Calculations on monoclinic Ti₃Ge₅As (space group C2, No. 5) with optPBE-vdW yield a unit cell volume (Z = 2) of 294.4 Å³. With MACE-MPA-0 (machine-learned potential), we obtain for tetragonal CaTa₂O₆ (calcium metatantalate) (space group P4/mmm, No. 123) a cell volume (9 atoms) of 124.1 Å³ and a volume per atom of 13.79 Å³. With PBEsol, we obtain for trigonal CsRbCdFeH₆ (space group P3m1, No. 156) a cell volume V (10 atoms) of 159.0 Å³ and a volume per atom of 15.90 Å³. Calculations on tetragonal K₂CaMgAs₂ (space group P4̄m2, No. 115) with BLYP yield a unit cell volume of 190.2 Å³ and a number of formula units Z of 1. Calculations on tetragonal LiH₂N with PBEsol yield a cell volume V (32 atoms) of 244.8 Å³ and a volume per atom of 7.650 Å³. Calculations on monoclinic Hf₂HgI₂Br₂ (space group C2/m, No. 12) with PET-OMAD-S (machine-learned potential) yield a conventional cell volume (14 atoms) of 434.5 Å³ and a volume per atom of 31.03 Å³. With r2SCAN, we obtain for CsCl-type rubidium fluoride a cell volume of 38.48 Å³ and a number of formula units Z of 1. With r2SCAN+rVV10, we obtain for rhombohedral Sc₃S₄ (space group R3̄m, No. 166) a unit cell volume (hexagonal axes, 21 atoms) of 425.7 Å³ and a volume per atom of 20.27 Å³. Calculations on rhombohedral InGa₄P₃Bi₂ (space group R3m, No. 160) with MACE-MPA-0 (machine-learned potential) yield a unit-cell volume (hexagonal axes, Z = 3) of 795.5 Å³ and a volume per atom of 26.52 Å³. With PBEsol, we obtain for Hf3ZrMo6Cr2 (space group R3m) a unit-cell volume (hexagonal axes) of 605.0 Å³, a number of formula units Z of 3 and a volume per atom of 16.81 Å³. With optPBE-vdW, we obtain for MoCo3 (space group Pmmn) a conventional cell volume (Z = 2) of 93.21 Å³. Calculations on tetragonal PbLaO (space group P4/nmm, No. 129) with r2SCAN yield a volume of the conventional unit cell of 145.6 Å³ and a number of atoms in the cell of 6. Calculations on rhombohedral ordered Si₀.₃Ge₀.₇ (space group R3m, No. 160) with GFN1-xTB (tight binding) yield a unit-cell volume (hexagonal axes, 30 atoms) of 707.0 Å³. Calculations on rhombohedral SrZrO₃ (strontium zirconium oxide) (space group R3̄c, No. 167) with MACE-MPA-0 (machine-learned potential) yield a unit cell volume (hexagonal axes) of 433.3 Å³ and a number of formula units Z of 6. Calculations on rocksalt hafnium mononitride (space group Fm3̄m, No. 225) with PBE yield a conventional cell volume of 93.21 Å³ and a number of atoms in the cell of 8. Calculations on Ti2Pd3 (space group C2/m) with SevenNet-l3i5 (machine-learned potential) yield a volume of the unit cell of 155.3 Å³, a number of atoms in the cell of 10 and a volume per atom of 15.53 Å³.